Simulation summary

| crystal | symmetry | method | remark | result |
|---|---|---|---|---|
| trigonal In2AlAsSb2 | P3m1 | MACE-MPA-0 (machine-learned potential) | - | unit cell volume 189.5 Å³; number of atoms in the cell 6 |
| tetragonal NbTaSi | I4/mmm | HSE03 | - | cell volume V 199.1 Å³; number of formula units Z 4; volume per atom 16.59 Å³ |
| LaCrO3 | Pnma | DFT-PBEsol | not the ground state | volume of the conventional unit cell (20 atoms) 231.3 Å³ |
| cubic LiTaOsGe | F-43m | PET-OMat-S (machine-learned potential) | - | cell volume V (Z = 4) 233.0 Å³; volume per atom 14.56 Å³ |
| Be4Te3Se | P-43m | GFN1-xTB (tight binding) | - | volume of the unit cell 163.0 Å³; number of atoms in the cell 8; volume per atom 20.38 Å³ |
| tetragonal Nb2Zr2CN | P4mm | DFT-r2SCAN | - | volume of the unit cell 90.94 Å³; number of formula units Z 1; volume per atom 15.16 Å³ |
| TaZn3 | P-6m2 | DFT-PBEsol | - | unit-cell volume (Z = 1) 60.83 Å³; volume per atom 15.21 Å³ |
| trigonal KNaSbH | P3m1 | MACE-MPA-0 (machine-learned potential) | - | volume of the conventional unit cell (Z = 1) 117.0 Å³; volume per atom 29.26 Å³ |
| cubic Laves phase LuAl2 | - | DFT-r2SCAN | - | volume of the unit cell (24 atoms) 456.8 Å³ |
| tetragonal InGa2PAs2 | I-4m2 | DFT-PBEsol | - | unit cell volume (Z = 2) 281.9 Å³ |
| rhombohedral Ni2Bi2S3Se3 | R3 | rev-vdW-DF2 | - | unit cell volume (hexagonal axes) 663.3 Å³; number of formula units Z 3 |
| cubic La2MgTl | Fm-3m | DFT-PBEsol | - | unit cell volume 477.0 Å³; number of atoms in the cell 16 |
| rhombohedral Sr2SnPbH12 | R-3 | DFT-r2SCAN | - | cell volume V (hexagonal axes, 48 atoms) 559.9 Å³ |
| ThCoAl4 | Cmcm | DFT-r2SCAN | - | unit cell volume 428.8 Å³; number of formula units Z 4 |
| triclinic La5MnOs3O16 | P-1 | PBE+U | - | unit-cell volume (Z = 1) 332.0 Å³ |
| orthorhombic Sc2InAl2N5 | Imm2 | SevenNet-0 (machine-learned potential) | - | unit cell volume 213.1 Å³; number of formula units Z 2; volume per atom 10.65 Å³ |
| tetragonal HfPt2Ni | I4/mmm | DFT-r2SCAN | - | cell volume V (8 atoms) 121.1 Å³ |
| tetragonal CsCu4S3 | P4/mmm | PET-OMat-S (machine-learned potential) | - | volume of the conventional unit cell 152.7 Å³; number of formula units Z 1; volume per atom 19.08 Å³ |
| TiCo5 | P4/mmm | DFT-r2SCAN | - | volume of the unit cell 136.1 Å³; number of atoms in the cell 12 |
| monoclinic VMoB2 | Pm | PET-OMat-S (machine-learned potential) | - | unit cell volume 38.98 Å³; number of formula units Z 1 |
| Be3CaO4 | I-42m | DFT-PBE | - | volume of the conventional unit cell (16 atoms) 142.9 Å³ |
| trigonal B3NPAs | P3m1 | PET-MAD-S 1.6 (machine-learned potential) | - | cell volume V 62.74 Å³; number of atoms in the cell 6; volume per atom 10.46 Å³ |
| cubic ScAuGe | F-43m | PET-OMat-S (machine-learned potential) | - | unit cell volume 248.9 Å³; number of formula units Z 4 |
| orthorhombic Co2NiSi6 | Immm | DFT-PBEsol | - | unit cell volume (Z = 2) 226.6 Å³ |